Computed values

Q: What does r²SCAN give for Tl₂UZrO₆ (space group Fm3̄m)?
A: The thallium 6s occupation number per atom is 1.8, the occupied Tl 6s band center relative to the valence band maximum is -3.05 eV, the thallium 6p occupation number per atom is 0.5, the occupied Tl 6p band center relative to the valence band maximum is -3.56 eV, the uranium 6d occupation number per atom is 1.8 and the occupied U 6d band center relative to the valence band maximum is -4.56 eV.

Q: What does r2SCAN+SOC give for BaPdSi (space group P2₁3) (remark: The undoped crystal's own electrons and holes change the coefficient by 10 μV/K or more up to 10²¹ per cm³ at 300 K, up to 10²¹ at 600 K and up to 10²¹ at 900 K, and the second set's often at heavier doping and lower temperature too. Those values hang on the overlap, and on giving electrons and holes the same relaxation time. HSE06 gives these bands no gap)?
A: The Seebeck coefficient α at 300 K without doping is 8 μV/K, the Seebeck coefficient α at 600 K without doping is 16 μV/K and the Seebeck coefficient α at 900 K without doping is 24 μV/K.

Task: estimate the PBE0 result for RbK₂Cu₃P₂ (space group R3̄m) (+1.5% uniaxial strain along [11-20]).
Answer: theoretical energy gap 2.80 eV

Q: What does r2SCAN+rVV10 give for amorphous germanium-sulfur (17 at.% Ge and 83 at.% S) (remark: a learned potential made the glass; this method failed its lab check; its conductivities tend to be low)?
A: The 600 K thermal conductivity by the Allen-Feldman (AF) method is 0.166 W/mK.

Task: estimate the r2SCAN+rVV10 with HSE06 band edges result for a F-for-S substitution in tungstenite (WS₂) (space group P6₃/mmc).
Answer: ZPL energy for electron capture by the +1 charge state 0.81 eV, Franck–Condon relaxation energy on electron trapping by the +1 charge state 0.39 eV, average vibrational quantum for electron capture by a centre of charge +1 25 meV, lower bound on the HR factor for electron capture at charge +1 15.5, classical energy barrier to non-radiative electron capture by the defect in charge state +1 0.12 eV and free-to-bound emission peak (radiative electron capture, initial q = +1) 0.43 eV

Task: estimate the SevenNet-l3i5 (machine-learned potential) result for ZnLa₃O (space group Pm3̄m) (on the lattice of MgLa3O).
Answer: lowest zone-center optical phonon frequency (negative if imaginary) 39.48 1/cm

Task: estimate the r²SCAN result for La₄CoPd (space group C2/c).
Answer: paramagnetic Curie temperature θp 2.3 K

Task: estimate the r²SCAN result for a (1 0 0)-oriented surface of ScAgSn (space group F4̄3m).
Answer: work function Φ 3.73 eV

Q: What does r²SCAN give for a neutral Se vacancy defect in defect chalcopyrite ZnGa₂Se₄ (space group I4̄) (Se-rich)?
A: The energy of formation with atoms fixed at their unrelaxed positions is 3.66 eV and the net moment change is 0.0 μB.

Task: estimate the r²SCAN result for the (100) surface of Ti3TaN4 (space group Pm-3m).
Answer: γ_surf 1.52 J/m2

Task: estimate the r²SCAN result for TaVPd₄Ni₂ (space group C222).
Answer: theoretical energy gap 0.00 eV

Task: estimate the r2SCAN+U result for ZnMnIrO₆ (space group P3̄1c) (at 300 K).
Answer: median phonon group velocity (heat-carrying modes, κ_max direction) 2.7 km s⁻¹ and median lifetime of heat-carrying phonons along the direction of highest thermal conductivity 15 ps

Task: estimate the HSE06 result for V₄SiSnC₂ (space group P6̄m2).
Answer: volume per atom 12.0 Å3/atom

Q: What does r²SCAN give for Pd₃CuAl₄ (space group P4/mmm)?
A: The palladium 4d occupation number per atom is 9.4, the barycentre of the filled part of the Pd 4d band referenced to the Fermi energy is -4.23 eV, the copper 3d occupation number per atom is 9.7, the barycentre of the filled part of the Cu 3d band referenced to the Fermi energy is -4.18 eV, the aluminum 3p occupation number per atom is 2.3 and the barycentre of the filled part of the Al 3p band referenced to the Fermi energy is -4.42 eV.

Task: estimate the r2SCAN+SOC result for electrons in Y2MgF8 (space group C2/m).
Answer: (S²σ/τ)_max at T = 300 K subject to abs(S) ≥ 100 μV/K 4.9 ×10¹⁰ W/(m K² s)

Q: What does Boltzmann equation in r2SCAN+rVV10 give for MgBe4S5 (space group P21) (temperature: 300)?
A: The κl,avg (300 K, phonon BTE, r2SCAN) is 28.90 W/mK, the lowest directional κL at 300 K (r2SCAN+vdW) is 26.5 W/mK, the lattice thermal conductivity anisotropy ratio κ_max/κ_min at 300 K (BTE, r2SCAN) is 1.23, the mean phonon Γ/ω at 300 K (r2SCAN BTE) is 0.56 % and the Wigner coherence term as a fraction of the total lattice thermal conductivity at 300 K (r2SCAN, Boltzmann transport) is 1.08 %.

Task: estimate the r²SCAN result for CuP (space group Cmcm).
Answer: average Bader volume per Cu atom 12.7 Å³ and average Bader volume per P atom 16.7 Å³

Task: estimate the r²SCAN result for BaPd5 (space group P6/mmm).
Answer: second-highest principal plasma energy divided by the highest 0.77, solar absorption efficiency of a flat surface 40 %, visible light transmittance of a film 10 nm thick 29 %, −ε1/ε2 at 633 nm 0.42, optical reflectivity at a wavelength of 633 nm 60 % and difference in %R between polarizations (λ = 633 nm) 14 points

Q: What does r2SCAN+rVV10 shifted to the HSE06 gap give for KTl₂In₃Cl₆ (space group C2/m)?
A: The n at 589 nm along the indicatrix axis 44° from the crystallographic c axis is 2.22, the index of refraction along b at a wavelength of 589 nm is 2.23 and the refractive index at 589 nm in a direction 25° from the a axis is 2.23.

Task: estimate the r2SCAN+rVV10 result for La₃SbTe₂ (space group C2/c).
Answer: electronic DOS at the Fermi energy 0.52 per eV per atom

Q: What does r²SCAN give for a Cd-for-Sb substitution in Sb₂Te₃ (space group Fdd2) (1 in 12) (remark: doubtful: the cells may differ in a second way, such as a distortion that only some of them made, so their differences needn't come from the stated change)?
A: The cell parameter a is 13.59 Å, the lattice parameter b is 13.94 Å, the c is 7.522 Å, the average distance from the dopant site to its 6 nearest neighbors is 3.143 Å and the lattice volume change on a per-atom basis is -0.438 %.

Q: What does r²SCAN give for CaZn₃Ge₂ (space group C2/m)?
A: The N_3d(EF) of Ca in states/(eV·Ca atom) is 0.15, the N_3d(EF) of Zn in states/(eV·Zn atom) is 0.008, the N_4s(EF) of Ge in states/(eV·Ge atom) is 0.040 and the N_4p(EF) of Ge in states/(eV·Ge atom) is 0.22.

Task: estimate the rev-vdW-DF2 result for TiTaSi₄ (space group F222).
Answer: electronic DOS in a window of about ±0.2 eV centered on the Fermi energy 0.268 states/eV per atom

Q: What does r²SCAN give for HfTaMo₂ (space group P4/mmm)?
A: The L* is 74, the a* is 6, the b* is 3 and the CIELAB chroma is 7.

Q: What does r²SCAN give for a Zr-for-Ca substitution in CaTi₃Bi₄ (space group Fmmm) (1 in 4)?
A: The cell parameter a is 5.885 Å, the lattice parameter b is 10.35 Å, the c is 25.05 Å, the average distance from the dopant site to its 17 nearest neighbors is 3.595 Å and the lattice volume change on a per-atom basis is -2.262 %.

Task: estimate the rVV10 result for Pd2Sn2SeS5 (space group Cm).
Answer: harmonic mean of the directional hole effective masses 1.501 m_0, Voigt–Reuss–Hill shear modulus 11.77 GPa, aggregate Young's modulus Y (VRH) 31.26 GPa, highest Γ-point phonon frequency of the simulation cell 350.1 1/cm, E_mix (ref. PdSnSe₃ and PdSnS₃, both C2/m) -0.457 meV atom⁻¹ and Poisson's ratio (Voigt–Reuss–Hill average) 0.329

Q: What does G0W0 from r2SCAN, plus r2SCAN's shift by spin-orbit coupling give for LiZnP (space group F4̄3m) (on the r2SCAN structure)?
A: The theoretical lowest direct bandgap is 2.63 eV.

Q: What does r2SCAN+rVV10 give for Ge4TeSe3 (space group P63mc)?
A: The volume per atom is 25.0 Å3/atom.

Task: estimate the r²SCAN result for Cs₄UO₂(CO₃)₃ (space group C2/c).
Answer: elastic constant C11 36.4 GPa, elastic constant C12 21.5 GPa, elastic constant C13 19.2 GPa, elastic constant C22 44.2 GPa, elastic constant C23 17.5 GPa and elastic constant C33 38.3 GPa

Q: What does r²SCAN give for CaCu₂Si₂ (space group P4/nmm)?
A: The N_3d(EF) of Ca in states/(eV·Ca atom) is 0.27, the N_3d(EF) of Cu in states/(eV·Cu atom) is 0.13 and the N_3p(EF) of Si in states/(eV·Si atom) is 0.42.

Task: estimate the r²SCAN result for SrNiZn2Ga (space group Imm2).
Answer: Drude plasma energy ħΩ_p 5.00 eV, square root of the mean-square Fermi velocity 6.47 ×10⁵ m/s, λ × ρ0 13.1 ×10⁻¹⁶ Ω m², smallest intraband plasma frequency 4.18 eV, ωp,max 5.45 eV and figure of merit ρλ along the optimal transport axis 11.2 ×10⁻¹⁶ Ω m²

Q: What does r²SCAN give for La4InSi (space group P21/m)?
A: The maximum ρλ over the transport axes is 44.8 ×10⁻¹⁶ Ω m² and the current spin polarization is 2 %.